| crystal | symmetry | case | functional | remark | result | observed |
|---|---|---|---|---|---|---|
| C10H6N8 | No. 14 | - | r2SCAN+rVV10 shifted to the HSE06 gap | - | refractive index at 589 nm in a direction 31° from the a axis 1.55; refractive index at 25° from [001] at a wavelength of 589 nm 2.08; refractive index along the b axis at 589 nm 2.16 | - |
| scheelite gadolinium tantalate | - | - | HSE06 | - | direction-averaged hole mass m_h (harmonic mean) 1.916 m_e; largest local magnetic moment (spin contribution) 6.946 Bohr magnetons | - |
| AlAs2Ni7Sn2 | No. 139 | - | r²SCAN | - | reflectivity (450 nm) 58 %; reflectivity (550 nm) 62 %; reflectivity (633 nm) 63 %; reflectivity (650 nm) 64 % | - |
| ZnTe (zinc telluride) | No. 216 | vacancy on the Te sublattice complexed with Te-site P | HSE06 | the host may rearrange around P_Te–v_Te(-1); P_Te–v_Te can rearrange into a lower defect; v_Te can rearrange into a lower defect | E_b (E_F at the CBM, positive means attraction) 0.22 eV | - |
| ScOsO4 | P21/c | - | r²SCAN | - | ρ 7.38 g/cm³; ΔE vs. competing phases -25 meV/atom; cohesion energy 6.19 eV/atom | - |
| Al2N5Sc2Y | No. 160 | -2% biaxial strain in the (0001) plane | SevenNet-0 (machine-learned potential) | - | E(ε) − E(0) 12.37 meV/atom; average in-plane stress (tensile positive) -9.343 GPa | - |
| TiSi4C5 | I-4 | - | PET-MAD-S 1.6 (machine-learned potential) | - | lowest zone-center optical phonon frequency (negative if imaginary) 311.6 1/cm | - |
| C2N4NaY | No. 60 | - | r²SCAN | - | ⟨q_Bader⟩(Na) 0.88 e; ⟨q_Bader⟩(Y) 2.23 e; ⟨q_Bader⟩(C) 1.77 e; ⟨q_Bader⟩(N) -1.67 e | - |
| AuGeY | No. 186 | mobile holes (h⁺) | r2SCAN+SOC | The undoped crystal's own electrons and holes change the coefficient by 10 μV/K or more up to 10²⁰ per cm³ at 300 K, up to 10²⁰ at 600 K and up to 10²⁰ at 900 K, and the second set's often at heavier doping and lower temperature too. Those values, of which some even have their sign reversed, hang on the overlap, and on giving electrons and holes the same relaxation time. r2SCAN can close a real gap. HSE06 gives these bands no gap | S at carrier concentration 1e+18 cm⁻³ and T = 300 K -28 μV/K; S at carrier concentration 1e+19 cm⁻³ and T = 300 K -27 μV/K; S at carrier concentration 1e+20 cm⁻³ and T = 300 K -10 μV/K; S at carrier concentration 1e+21 cm⁻³ and T = 300 K 14 μV/K | - |
| CaFe3O12Si4 | No. 5 | - | r2SCAN+U | - | net spin moment 0.00 μB/atom | - |
| CsErTe3Zn | No. 63 | on the r2SCAN+rVV10 structure | DD-RSH-CAM | 4f levels left out | computed direct gap E_g^dir 2.50 eV | band gap 2.12 eV (approximate value) |
| Nd6WO12 | R-3 | - | HSE06 | 4f levels left out | computed energy band gap 4.40 eV | - |
| ZrPt2Ag | I4/mmm | - | r²SCAN | - | real part of the dielectric function at 633 nm 9.1; ε″(633 nm) 26 | - |
| In2Te | No. 63 | +2% biaxial strain in the (100) plane, other dimensions held | PBEsol | without LO-TO splitting | top zone-centre optical mode 106 1/cm | - |
| BaIn2Sb | No. 99 | neutral vacancy on the In sublattice, 32-atom cell, from the pure elements | r²SCAN | - | E_f 0.46 eV | - |
| AgAsNa2 | No. 63 | at 300 K | r²SCAN | - | lattice thermal conductivity along the a axis within a single 100 nm grain 0.86 W m-1 K-1; lattice contribution to the thermal conductivity along b within one grain of size 100 nm 0.98 W m-1 K-1; grain-interior phonon thermal conductivity parallel to c at 100 nm grain size 1.6 W m-1 K-1 | - |
| Br6Ce2K | No. 12 | - | r2SCAN+U | - | per-atom electron population of the occupied K(3p) states 5.8; occupied K 3p band center relative to the valence band maximum -16.11 eV; per-atom electron population of the occupied Ce(5d) states 1.1; occupied Ce 5d band center relative to the valence band maximum -5.60 eV; per-atom electron population of the occupied Ce(4f) states 1.5; occupied Ce 4f band center relative to the valence band maximum -0.83 eV | - |
| Ba2La4O7S | No. 160 | - | HSE06 | - | computed lowest direct bandgap 4.659 eV | - |
| hexagonal ruthenium(0001)/orthorhombic lanthanum chromite (110) | - | - | r2SCAN+rVV10 | - | shortest interatomic distance across the interface 2.00 Å; interface dipole potential step ΔV 1.06 eV | - |
| FNa5O16Si4Sm4 | No. 82 | - | r²SCAN | signs depend on the cell's orientation | r63 (electronic contribution) 0.00 pm/V; r41 (electronic contribution) 0.00 pm/V; r51 (electronic contribution) 0.09 pm/V; r13 (electronic contribution) 0.10 pm/V | - |
| F6IrKRb2 | No. 12 | - | HSE06 | - | computed direct gap E_g^dir 4.78 eV; computed electronic band gap E_g with SOC included 4.41 eV; computed min. direct gap (incl. SOC) 4.46 eV | - |
| CeCo9Ga4 | No. 140 | - | r²SCAN | - | cerium 5d density of states at the Fermi energy per eV per cerium atom 0.52; cerium 4f density of states at the Fermi energy per eV per cerium atom 2.75; cobalt 3d density of states at the Fermi energy per eV per cobalt atom 0.96; gallium 4s density of states at the Fermi energy per eV per gallium atom 0.033; gallium 4p density of states at the Fermi energy per eV per gallium atom 0.36 | - |
| AgCuGeHgS4 | No. 82 | - | r²SCAN | - | formation energy from the elements -0.33 eV/atom | - |
| CuGe2Hf2 | No. 12 | - | r²SCAN | - | real part of the dielectric function at 633 nm 6.2; ε″(633 nm) 19 | - |
| BrCa2P | No. 166 | - | HSE06 | - | computed energy band gap 2.30 eV | - |
| Cu3TaSe2S2 | Cmm2 | at 600 K | r²SCAN | - | cubic anharmonicity of the forces at classical thermal amplitudes as a percentage of the harmonic term 27; percentage share of four-phonon interactions in the scattering of heat-conducting phonons 20; coherences' conductivity κ_C as a percentage of total lattice thermal conductivity 4 | - |
| bcc niobium(100)/cubic lanthanum nitride (100) | - | - | r2SCAN+rVV10 | this method failed a lab check: work of separation | interface separation energy 2.45 J m-2 | - |
| GaIn4SeTe4 | No. 44 | neutral vacancy on the Te sublattice (site 1 of 4), 30-atom cell | HSE06 | - | electronic DOS in a window of about ±0.4 eV centered on the Fermi energy 0.330 states/eV per atom | - |
| Na2PdO2 | Cmc21 | - | r²SCAN | - | formation energy relative to the convex hull 8 meV/atom; cohesion energy 3.61 eV/atom; ρ 4.75 g/cm³ | Na2PdO2 (orthorhombic): density 4.6 g/cm³ (X-ray density, X-ray diffraction) |
| (001)-oriented Gd11O24Y5 surface | No. 5 | outermost layer GdO3, subsurface GdY and, on the other side, outermost layer GdO2, subsurface O, 2 Y, O, GdO2, GdO3 and 2 Gd | r²SCAN | - | average surface energy 1.26 J m-2; occupied surface-state energy relative to the VBM 0.36 eV; surface LUMO depth below the bulk conduction band minimum 0.61 eV; average isotropic surface stress (positive = tensile) 0.2 N/m | - |
| Mo3N8Ta5 | No. 38 | - | PBEsol | without LO-TO splitting | top zone-centre optical mode 658 1/cm | - |
| C36H30Cl4O2P2Ti | P-1 | - | r2SCAN+rVV10 | - | Ti-site V_zz -3.68 ×10²¹ V/m²; EFG asymmetry (Ti) 0.10; absolute value of eQV_zz/h at the titanium nucleus 22.0 MHz; frequency of the uppermost Ti NQR line 4.70 MHz; P-site V_zz 4.18 ×10²¹ V/m²; EFG asymmetry (P) 0.04 | - |